DFT results

Task: estimate the HSE06+D3 result for CuBSe2 in P21/c.
Answer: conventional cell volume (16 atoms) 281.9 Å³

Q: What does r2SCAN meta-GGA give for CdHgSTe in #123?
A: The conventional cell volume is 98.58 Å³, the number of formula units Z is 1 and the volume per atom is 24.65 Å³.

Task: estimate the PET-OMAD-S (machine-learned potential) result for Ag2GeS3 in Cm.
Answer: conventional cell volume 258.9 Å³ and number of atoms in the cell 12

Task: estimate the BLYP result for Y2PbSnO6 in R-3.
Answer: conventional cell volume (hexagonal axes) 501.3 Å³, number of formula units Z 3 and volume per atom 16.71 Å³

Task: estimate the PET-OMat-S (machine-learned potential) result for Pb2MnSe2Te in #156.
Answer: conventional cell volume (Z = 1) 169.0 Å³

Task: estimate the r2SCAN meta-GGA result for intermetallic NbNiPt5 in #123.
Answer: conventional cell volume (7 atoms) 108.9 Å³

Q: What does GGA-PBEsol give for intermetallic Y5AgIn4 in #123?
A: The conventional cell volume is 248.3 Å³ and the number of formula units Z is 1.

Q: What does HSE06 hybrid DFT give for Bi2TiO5 in Cmc21?
A: The conventional cell volume is 512.6 Å³ and the number of formula units Z is 4.

Task: estimate the PET-OMat-S (machine-learned potential) result for the scandium zinc carbide ScZn3C2 in #191.
Answer: conventional cell volume (6 atoms) 75.01 Å³

Task: estimate the PET-OMAD-S (machine-learned potential) result for Ag3Sn in Pm-3m.
Answer: conventional cell volume (Z = 1) 72.67 Å³ and volume per atom 18.17 Å³

Q: What does r²SCAN+D3(BJ) give for ScZr2AgCu2Al3 in #38?
A: The conventional cell volume (18 atoms) is 305.4 Å³.

Task: estimate the GGA-PBEsol result for Ti6Cr5Al in Immm.
Answer: conventional cell volume (24 atoms) 333.6 Å³

Q: What does PET-OMAD-S+D3(BJ) (machine-learned potential) give for the indium gallium aluminum antimonide InGaAlSb3 in #8?
A: The conventional cell volume is 354.6 Å³, the number of atoms in the cell is 12 and the volume per atom is 29.55 Å³.

Task: estimate the r²SCAN+rVV10 result for RbTlBeBr4 in P21/m.
Answer: conventional cell volume 432.3 Å³ and number of atoms in the cell 14

Q: What does r2SCAN meta-GGA give for ZnMoO4 in P2/c?
A: The conventional cell volume (12 atoms) is 130.8 Å³.

Task: estimate the BLYP result for C1b MnNiSb.
Answer: conventional cell volume (12 atoms) 218.3 Å³

Task: estimate the r2SCAN meta-GGA result for intermetallic Zr3IrPd in #63.
Answer: conventional cell volume 381.8 Å³, number of atoms in the cell 20 and volume per atom 19.09 Å³

Task: estimate the DFT-LDA result for the cadmium bismuth iodide CdBiI in #11.
Answer: conventional cell volume (6 atoms) 202.0 Å³

Q: What does GGA-PBEsol give for ordered RbI0.25Cl0.75 in #221?
A: The conventional cell volume (8 atoms) is 313.6 Å³ and the volume per atom is 39.21 Å³.

Q: What does GGA-PBEsol give for the titanium niobium carbide TiNbC2 in #123?
A: The conventional cell volume (Z = 1) is 42.02 Å³.

Q: What does GGA-PBE give for the titanium molybdenum boride TiMoB2 in #38?
A: The conventional cell volume (Z = 2) is 82.64 Å³.

Task: estimate the DFT-LDA result for intermetallic BaPt4In in #216.
Answer: conventional cell volume (Z = 4) 451.2 Å³

Task: estimate the DFT-LDA result for the magnesium tin iodide MgSn2I6 in #162.
Answer: conventional cell volume (9 atoms) 327.7 Å³ and volume per atom 36.41 Å³

Q: What does r²SCAN+rVV10 give for BaIr2Se4 in P2/m?
A: The conventional cell volume (Z = 1) is 174.8 Å³ and the volume per atom is 24.97 Å³.